DFT results

Formula & Symmetry & Method & Photon energy at which the direct absorption coefficient reaches 1 μm⁻¹ [eV] & Calculated absorption onset energy minus bandgap [eV] & Photon energy at which the direct absorption coefficient reaches 10 μm⁻¹ [eV] & Direct absorption coefficient at 589 nm [per μm] & Ideal solar conversion efficiency of a 0.5 micron thick PV cell without phonon-assisted absorption [%] \\
\hline
VKRb$_3$Cl$_6$ & R$\bar{3}$c & r2SCAN+U+rVV10 shifted to the HSE06 gap & 4.31 & 0.07 & 6.59 & 0.00 & 0.0 \\
BiLa$_3$S$_6$ & R$\bar{3}$ & r2SCAN+rVV10 shifted to the HSE06 gap & 3.23 & 0.17 & 3.36 & 0.00 & 2.5 \\
LiBaBO3 & P21/c & r2SCAN shifted to the HSE06 gap & 6.92 & 0.77 & 7.52 & 0.00 & 0.0 \\